Compound  Symmetry  System  Theory  Sb isomer shift relative to InSb [mm/s]  Antimony nuclear quadrupole coupling e²Qq [mm/s]  Sb-site Vzz [×10²¹ V/m²]  Asymmetry parameter η of the Sb EFG tensor
SbSe2TeY4  P2/m  Sb-121 Moessbauer spectrometry  r2SCAN+rVV10  1.73  0.54  -1.22  0.61
Cs5F2S4Sb  Amm2  Sb-121 Moessbauer spectrometry  r2SCAN+rVV10  3.03  0.55  1.26  0.98
Ni6SbSn  Pmm2  Sb-121 Moessbauer spectrometry  DFT-r2SCAN  3.63  -0.75  1.71  0.12
Hg2Li3O6Sb  C2/m  Sb-121 Moessbauer spectrometry  DFT-r2SCAN  7.34  -1.32  3.01  0.40
Cm2Sb  I4/mmm  Sb-121 Moessbauer spectrometry  r2SCAN+rVV10  1.74  0.21  -0.49  0.00
Nb8RhSb4Si2  I-42m  Sb-121 Moessbauer spectrometry  DFT-r2SCAN  2.38  -2.97  6.78  0.44
Li2PbSb2Sr  P-3m1  Sb-121 Moessbauer spectrometry  r2SCAN+rVV10  0.67  -0.96  2.18  0.00
SrFe4Sb12  Im-3  121Sb Mössbauer spectrum  DFT-r2SCAN  -0.64  7.72  -17.6  0.40
Br9Cs2RbSb2  P-3m1  Sb-121 Moessbauer spectrometry  r2SCAN+rVV10  -8.69  1.62  -3.70  0.00
Cl8NS2Sb  P21/c  Sb-121 Moessbauer spectrometry  r2SCAN+rVV10  4.71  0.21  -0.48  0.77
Mn3Sb(PO4)4  Pm  121Sb Mössbauer spectrum  DFT-r2SCAN  7.24  -5.49  12.5  0.72
Br2MgMnS4Sb2  C2/m  Sb-121 Moessbauer spectrometry  r2SCAN+rVV10  -6.40  9.17  -20.9  0.09